Computed values

Q: What does DFT (PBEsol) give for Mn3Pd5 (Cmmm)?
A: The current-weighted average electron MFP ⟨ℓ⟩ at 300 K is 24 nm and the conductivity spin polarization (σ_maj − σ_min)/(σ_maj + σ_min) is 52 %.

Task: estimate the DFT (PBEsol) result for HfFe4Al8 (I4/mmm).
Answer: current-weighted average electron MFP ⟨ℓ⟩ at 300 K 12 nm and conductivity spin polarization (σ_maj − σ_min)/(σ_maj + σ_min) 46 %